Calculated properties

With DFT-r2SCAN, we obtain for Ru2 Si1 Zn1 (Cmcm, no. 63) an average Ru Bader charge of -0.67 e, an average Zn Bader charge of 0.37 e and an average Si Bader charge of 0.96 e.
Calculations on ScSe5 (Cmcm) with r²SCAN+rVV10 yield an average Sc Bader charge of 1.70 e and an average Se Bader charge of -0.34 e.